Calculated properties

RbLiLa₂O₄ (R3m) by DFT-r2SCAN → unit-cell volume (hexagonal axes) 428.2 Å³, number of atoms in the cell 24, volume per atom 17.84 Å³
InSb₃Te₆ (Cm) by PBE+D3(BJ) → unit-cell volume 617.4 Å³, number of atoms in the cell 20, volume per atom 30.87 Å³
In₄Te₂Se (Pnnm) by r2SCAN+rVV10 → unit-cell volume 852.0 Å³, number of atoms in the cell 28
Pd (Fm-3m) by DFT-PBEsol → unit-cell volume (4 atoms) 58.40 Å³
LiCu₃Al₄O₈ (C2) by rigid-ion Morse (force field) → unit-cell volume (Z = 2) 309.6 Å³, volume per atom 9.676 Å³
HfNb₂WO₈ (Pmmm) by DFT-PBEsol → unit-cell volume (Z = 1) 141.0 Å³, volume per atom 11.75 Å³
Rh2Ge3Te3 (R-3) by r2SCAN+rVV10 → unit-cell volume (hexagonal axes, Z = 12) 2156 Å³
KLiAgVO₄ (I4̄) by DFT-r2SCAN → unit-cell volume 219.4 Å³, number of atoms in the cell 16
GaAl6As5Sb2 (R3m) by DFT-PBEsol → unit-cell volume (hexagonal axes, Z = 3) 1035 Å³, volume per atom 24.65 Å³
Gd₃ZrO (P4̄m2) by DFT-HSE06 (remark: doubtful: the cells may be in different spin or electronic states, so their differences needn't come from the stated change) → unit-cell volume (5 atoms) 119.5 Å³, volume per atom 23.90 Å³
LaAgO₂ (R3̄m) by DFT-r2SCAN → unit-cell volume (hexagonal axes, Z = 3) 233.0 Å³
BaAg₂SiS₂Te₂ (C2) by DFT-r2SCAN → unit-cell volume 443.6 Å³, number of atoms in the cell 16
Na2Ta4O11 (R-3c) by DFT-PBEsol → unit-cell volume (hexagonal axes, Z = 6) 1224 Å³
Si₂GeO₆ (C2) by DFT-PBE → unit-cell volume (18 atoms) 245.3 Å³
MgPdBr₆ (Fdd2) by r2SCAN+rVV10 → unit-cell volume 1766 Å³, number of atoms in the cell 64
Li₂Mn₂(SO₄)₃ (C2/c) by r2SCAN+U → unit-cell volume (Z = 4) 919.6 Å³
LaPd₄CuSn₂ (R3̄m) by DFT-r2SCAN → unit-cell volume (hexagonal axes, Z = 3) 458.2 Å³
Au₁₂In₃Sb (Fmm2) by PET-OMat-S (machine-learned potential) → unit-cell volume 1226 Å³, number of formula units Z 4
YTaAl₄ (F4̄3m) by DFT-r2SCAN → unit-cell volume (Z = 4) 424.1 Å³, volume per atom 17.67 Å³
W₂MoS₉ (Cmmm) by DFT-PBE → unit-cell volume 670.2 Å³, number of atoms in the cell 24, volume per atom 27.93 Å³
UMn₂ (Fd3̄m) by DFT-r2SCAN (remark: doubtful) → unit-cell volume (24 atoms) 390.4 Å³, volume per atom 16.27 Å³
C₁₂H₄F₄At₂O₂ (P1̄) by optPBE-vdW → unit-cell volume (24 atoms) 347.6 Å³, volume per atom 14.48 Å³
MnCoGa₂ (I4/mmm) by DFT-r2SCAN → unit-cell volume (8 atoms) 105.2 Å³, volume per atom 13.15 Å³
Sr₄GeTeI₂ (P2/m) by HISS → unit-cell volume (8 atoms) 311.5 Å³